Ca5Pd6Sn6 (space group Im-3m)
functional: r²SCAN
spectral reflectance R(λ) at 450 nm: 38 %
spectral reflectance R(λ) at 550 nm: 52 %
spectral reflectance R(λ) at 633 nm: 54 %
spectral reflectance R(λ) at 650 nm: 52 %

BaMo2O2(P2O7)2 (space group P21/c)
functional: r2SCAN+U
hydrostatic pressure coefficient of the energy gap: 18.7 meV/GPa
computed band gap volume deformation potential: -1.34 eV
computed rate of change of the minimum vertical gap with the natural logarithm of volume: -1.39 eV
d(log moment)/d(log volume): 0.18
bulk modulus under hydrostatic loading: 71.6 GPa

monoclinic yttrium cobalt sulfide Y6CoS5 (space group No. 12)
functional: r²SCAN
shortest Y–Co distance: 2.64 Å
shortest Y–S distance: 2.79 Å

orthorhombic HfPS (space group No. 71)
functional: r²SCAN
zz component of the S electric-field-gradient tensor in its principal axis system: -1.67 ×10²¹ V/m²
ηQ(S): 0.97
S quadrupolar coupling magnitude: 2.80 MHz
highest NQR transition frequency for S: 1.60 MHz

orthorhombic SiCN2 (space group No. 31)
functional: HSE
computed Eg^dir: 3.63 eV

rhombohedral Sr-Y-Bi compound SrYBi2 (space group No. 166)
functional: r2SCAN+rVV10
volume per atom: 35 Å3/atom

orthorhombic lutetium tungsten oxide Lu2WO6 (space group No. 19), oxygen-site nitrogen, 4a site at x = 0.18, y = 0.64, z = 0.82, growth conditions giving the lowest defect formation energy
functional: r2SCAN with HSE06 band edges
remark: further charges may be stable
E_form (EF at midgap): 2.20 eV

tetragonal Ba-Sr-Ca compound Ba2SrCa (space group No. 99), neutral barium on the calcium site, 32 atoms/cell
functional: r²SCAN
N(E) within ~0.4 eV of EF: 1.336 states/eV per atom

tetragonal lithium actinium indium sulfide Li2AcInS4 (space group No. 121)
functional: r²SCAN
computed Eg^dir: 3.39 eV
bandgap calculated with spin–orbit coupling (SOC): 2.90 eV

ZrReSi (space group P-62m)
functional: LDA
ΔEf: -0.8 eV per atom

tetragonal lanthanum molybdenum oxide La2MoO6 (space group No. 142), molybdenum-site ruthenium, substitution level 1/4
functional: r²SCAN
lattice parameter a: 5.805 Å
c-axis length: 32.05 Å
mean distance between the dopant and its 4 nearest neighbours: 1.780 Å
change in cell volume per atom: -0.042 %

YCo (space group Cmcm), -2% uniaxial strain along [100]
functional: mBEEF
volume per atom: 20 Å3/atom

monoclinic Sc-Co compound Sc3Co2 (space group No. 12)
functional: r²SCAN
Sc 3d orbital occupancy per atom: 1.9
DOS-weighted average of E − EF over occupied Sc 3d states: -1.61 eV
Co 3d orbital occupancy per atom: 8.0
DOS-weighted average of E − EF over occupied Co 3d states: -1.80 eV

trigonal potassium barium copper antimonide KBaCu2Sb2 (space group No. 164)
functional: r2SCAN+rVV10
ΔEf: -0.6 eV per atom

trigonal actinium nickel rhodium oxide AcNiRhO6 (space group No. 149)
functional: HSE
computed Eg^dir: 1.72 eV

trigonal V3ICl7 (space group No. 156)
functional: HSE
computed Eg^dir: 0.88 eV